Simulation summary

r²SCAN+rVV10 run on amorphous Al76Mg24 oxide (remark: a learned potential made the glass) finished: minimum thermal conductivity at 300 K (Cahill-Pohl model) = 1.4 W/(m K), high-temperature limit of the Cahill-Pohl minimum thermal conductivity = 1.8 W/(m K), longitudinal speed of sound = 7.72 km s⁻¹, shear-wave velocity VS = 4.23 km s⁻¹
r²SCAN with HSE06 band edges run on HT-clinoenstatite magnesium metasilicate, vacant silicon site, Δμ at the growth limit of lowest defect ΔHf (remark: further charges may be stable) finished: formation energy (charge +2, Fermi level at VBM) = 3.81 eV, formation energy (charge +1, Fermi level at VBM) = 4.47 eV, formation energy (charge 0, Fermi level at VBM) = 5.98 eV, formation energy (charge -1, Fermi level at VBM) = 9.17 eV, formation energy (charge -3, Fermi level at VBM) = 13.98 eV, formation energy (charge -4, Fermi level at VBM) = 17.95 eV
DFT-r2SCAN run on Sc₂RuGaC (No. 123) finished: free-carrier plasma energy without interband screening = 4.77 eV, lowest principal unscreened plasma frequency = 4.45 eV, energy of the lowest-lying plasmon = 16.19 eV, plasmonic figure of merit −ε′/ε″ at 633 nm = 0.03, αs (opaque sample) = 47 %, VLT (10 nm film) = 28 %
rVV10 run on ZrPt₂S₂Se₄ (No. 8) (remark: without LO-TO splitting) finished: ω_max(Γ) = 341 cm⁻¹
DFT-r2SCAN run on ordered In₀.₂₅Al₀.₇₅P₀.₇₅As₀.₂₅ (No. 25), ε_biax = +1.5% in the (001) plane finished: theoretical minimum direct band gap = 1.854 eV
DFT-r2SCAN run on Cs₂VCl₄Br₂ (No. 139), barium substituting for cesium, 1 of 8 replaced (remark: doubtful) finished: average DOS within approximately ±0.4 eV of the Fermi level = 0.250 states/eV per atom
r²SCAN+rVV10 run on AuInTe2 (I-42d) finished: crystal density = 7.18 g/cc, energy above the convex hull of competing phases = 41 meV atom⁻¹, atomization energy per atom = 3.11 eV/atom, DOS at the Fermi level = 0.00 per eV per atom
r²SCAN+rVV10 run on BaLa2In2Se7 (Pbam) finished: electron effective mass along the c axis = 0.16 m₀, conduction-band effective mass along b = 0.22 m₀, electron mass parallel to the a-axis = 0.24 m₀